First-principles data

When TiAgAu3 in Cm is calculated with LDA, the unit cell volume (Z = 2) is 160.1 Å³.